We ran DFT (r2SCAN) on TlSiF5 (Imm2, No. 44) and found that its Tl 6s electron count per atom (filled states) is 2.0, its Tl 6s-band center vs. VBM (occupied states) is -1.11 eV, its Tl 6p electron count per atom (filled states) is 0.3, its Tl 6p-band center vs. VBM (occupied states) is -3.30 eV, its Si 3p electron count per atom (filled states) is 0.7 and its Si 3p-band center vs. VBM (occupied states) is -4.82 eV.